First-principles data

formula; space group; theory; result
Sr₂MgAu₃Zn₄; No. 115; r2SCAN; density of states at the Fermi level with spin-orbit coupling 0.50 per eV per atom
CaAu₃Sn₃; No. 11; r2SCAN; density of states at the Fermi level with spin-orbit coupling 0.38 per eV per atom
MgIrZnSi; No. 186; r2SCAN; "density of states at the Fermi level with spin-orbit coupling 0.18 per eV per atom; atomisation energy per atom including spin-orbit effects 4.13 eV/atom"
CaAg₂BiSb; No. 129; r²SCAN+rVV10; density of states at the Fermi level with spin-orbit coupling 0.22 per eV per atom